crystal, space group, case, method, transition level above valence band (+2/+1) [eV], transition level below conduction band (+2/+1) [eV], transition level above valence band (+1/0) [eV], transition level below conduction band (+1/0) [eV], transition level above valence band (0/-1) [eV], transition level below conduction band (0/-1) [eV]
potassium tellurite, "P-3, trigonal", O monovacancy, DD-RSH-CAM, 3.17, 3.63, 3.17, 3.62, 6.10, 0.70